Calculated properties

crystal; space group; theory; result
monoclinic N6Na3Np2U; C2/m, No. 12; DFT (r2SCAN); "cohesive energy per atom 5.02 eV per atom; mass density 8.03 g/cc; formation energy E_f calculated with spin–orbit coupling (SOC) -1.210 eV per atom"
monoclinic NiRbTe3U; P21/m, No. 11; r2SCAN+rVV10; "cohesive energy per atom 4.06 eV per atom; mass density 6.34 g/cc; formation energy E_f calculated with spin–orbit coupling (SOC) -0.846 eV per atom"
tetragonal BaHNa; P4/nmm, No. 129; r2SCAN+rVV10; "cohesive energy per atom 2.23 eV per atom; mass density 2.62 g/cc"
trigonal AgBr6NaNp; P-31c, No. 163; r2SCAN+rVV10; "cohesive energy per atom 3.39 eV per atom; mass density 5.15 g/cc"
monoclinic Cs3Np2ScTe6; C2/m, No. 12; r2SCAN+rVV10; "cohesive energy per atom 4.06 eV per atom; mass density 5.94 g/cc; formation energy E_f calculated with spin–orbit coupling (SOC) -1.378 eV per atom"
cubic CoSiV; F-43m, No. 216; DFT (r2SCAN); "cohesive energy per atom 5.22 eV per atom; mass density 5.88 g/cc"
monoclinic Ba2Ca4Sr3; C2/m, No. 12; DFT (r2SCAN); "cohesive energy per atom 1.95 eV per atom; mass density 2.47 g/cc"
orthorhombic ordered Ba0.5Sr0.5; Imma, No. 74; DFT (r2SCAN); "cohesive energy per atom 1.91 eV per atom; mass density 3.06 g/cc"
tetragonal AmO4Rb2; I4/mmm, No. 139; DFT (r2SCAN); "cohesive energy per atom 4.29 eV per atom; mass density 6.10 g/cc; formation energy E_f calculated with spin–orbit coupling (SOC) -2.233 eV per atom"
hexagonal NiPt3; P-6m2, No. 187; DFT (r2SCAN); "cohesive energy per atom 5.43 eV per atom; mass density 18.49 g/cc"
triclinic PuI4 (plutonium(IV) iodide); P-1, No. 2; r2SCAN+rVV10; "cohesive energy per atom 2.97 eV per atom; mass density 6.02 g/cc; formation energy E_f calculated with spin–orbit coupling (SOC) -1.070 eV per atom"
monoclinic PdSr8Zn2; C2/m, No. 12; r2SCAN+rVV10; "cohesive energy per atom 2.24 eV per atom; mass density 3.21 g/cc"
CsCl-type CeHg; -; DFT (r2SCAN); "cohesive energy per atom 2.61 eV per atom; mass density 9.87 g/cc"
cubic InS4Se4Ta4; F-43m, No. 216; DFT (r2SCAN); "cohesive energy per atom 5.33 eV per atom; formation energy E_f calculated with spin–orbit coupling (SOC) -1.013 eV per atom"